Simulation summary

With DFT (r2SCAN), we obtain for the (103) surface of CsPt2P2 [I4/mmm] (remark: perhaps lowered by a distortion) a surface energy per unit area of 0.19 J m-2.
Calculations on Ru₅CrSi₄ [P4/mmm, No. 123] with HISS (remark: not the ground state) yield a D(E) averaged from about 0.2 eV below to about 0.2 eV above E_F of 0.191 states/eV per atom and a highest spin moment of any atom of 3.172 μB.
Calculations on Bi₄RuBr₂ [C2/m, No. 12] with r²SCAN+rVV10 yield a compression modulus of 19 GPa.
Calculations on Pd₇CuZr₄Mg₄ [Cm, No. 8] with DFT (r2SCAN) yield a D(E) averaged from about 0.4 eV below to about 0.4 eV above E_F of 0.617 states/eV per atom.
Calculations on MgBaAsF [P4/nmm, No. 129] with DFT (r2SCAN) yield a computed min. direct gap of 1.96 eV.
Calculations on a (130)-oriented surface of Al₄CuMn₄Ge [P4/m, No. 83] with DFT (r2SCAN) yield a work function Φ of 4.54 eV.
Calculations on Pb₂O₂H₂BrCl [Cm, No. 8] with DFT (r2SCAN) yield an energy spacing of the two uppermost valence bands of 0.32 eV.
With DFT (r2SCAN), we obtain for HoRuB2 [Pnma] an imaginary part of the interband dielectric function at 3 eV of 14 and an imaginary part of the interband dielectric function at 5 eV of 10.
Calculations on AgSi₂As₃ [Cmc2₁, No. 36] with Meep, on r²SCAN with the gap of HSE06 yield a wire-grid polarizer extinction ratio at 365 nm of 44.2 dB and a wire-grid transmission for the passed polarisation at 365 nm of 60 %.
Calculations on ZnMnAsO6 [P-31c] with r²SCAN+U yield a zinc electric field gradient (V_zz) of -0.38 ×10²¹ V/m², a η_Q(Zn) of 0.00, a magnitude of C_Q(Zn) of 1.12 MHz, a highest NQR transition frequency for Zn of 0.336 MHz, a manganese electric field gradient (V_zz) of 1.46 ×10²¹ V/m² and a η_Q(Mn) of 0.00.
With DFT (r2SCAN), we obtain for Ca4BiAsO [I4mm] an E_above_hull of 2 meV atom⁻¹, a cohesive energy of 4.17 eV per atom, a crystal density of 4.39 g/cc and a formation enthalpy with spin-orbit coupling of -1.829 eV per atom.
With DFT (r2SCAN), we obtain for Ag₃LaBa₂O₆ [P4/mmm, No. 123] a λ_dip (reflectance) of 570 nm and a reflectance at the dip of 9 %.
With r²SCAN+rVV10, we obtain for C₄N₅S₃ [P1̄, No. 2] a splitting between the top valence band and the next same-spin band of 0.02 eV.
With DFT (PBEsol), we obtain for Co₃NbB₂ [P6/mmm, No. 191] a V/N of 9.6 Å^3/atom.
Calculations on a (213̄0)-oriented surface of strontium nickelate [P6₃mc, No. 186] (O-terminated, with O, Sr and O beneath) with r²SCAN+U yield a vertical relaxation of surface oxygen (negative towards the centre of the slab) of -0.13 Å.
Calculations on double perovskite Ba2CdWO6 [Fm-3m] with DFT (r2SCAN) yield a highest NQR transition frequency for O of 0.452 MHz.
With DFT (r2SCAN), we obtain for NiSr₃C₄ [C2/m, No. 12] a nickel electric field gradient (V_zz) of -4.90 ×10²¹ V/m², a η_Q(Ni) of 0.13, a magnitude of C_Q(Ni) of 19.2 MHz and a highest NQR transition frequency for Ni of 9.62 MHz.
Calculations on GaRu₄Zr₂Sc [R3̄m, No. 166] with DFT (r2SCAN) yield a maximum ρλ over the transport axes of 15.3 ×10⁻¹⁶ Ω m².
With r²SCAN+U+rVV10, we obtain for VSn₂RbF₈ [P1̄, No. 2] a vanadium electric field gradient (V_zz) of -8.43 ×10²¹ V/m², a η_Q(V) of 0.08, a magnitude of C_Q(V) of 10.6 MHz and a highest NQR transition frequency for V of 2.27 MHz.
Calculations on Ga₃Rh₂Y [P6/mmm, No. 191] with DFT (r2SCAN) yield a mean Bader charge on yttrium atoms of 1.68 e, a mean Bader charge on rhodium atoms of -0.96 e and a mean Bader charge on gallium atoms of 0.08 e.
With hybrid DFT (HSE06), we obtain for FrBi(SeO4)2 [R-3] a computed min. direct gap of 4.82 eV, a computed band-gap energy (incl. SOC) of 4.27 eV and a computed SOC-corrected minimum direct gap of 4.30 eV.
Calculations on AgCO₂N₆ [P2/c, No. 13] with DFT (r2SCAN) yield a conduction-band effective mass of 9.90 m_0.
With r²SCAN+rVV10 shifted to the HSE06 gap, we obtain for C16H12Br2CuN2O2 [P-1] a refractive index at 589 nm in a direction 44° from the b axis of 1.60, a refractive index for 589 nm light polarised at an angle of 40° to the a-axis of 2.06 and a principal index of refraction at λ = 589 nm with vibration direction 30° from c of 2.27.
With DFT (r2SCAN), we obtain for the (001) surface of B19 TiPd [Pmma] (ending in Pd over Ti) a work function Φ of 4.42 eV.